Calculated properties

Mn5V3Zr4 (#38) by r2SCAN meta-GGA → Zr 4d partial density of states at the Fermi level per eV per Zr atom 0.53, V 3d partial density of states at the Fermi level per eV per V atom 0.54, Mn 3d partial density of states at the Fermi level per eV per Mn atom 0.60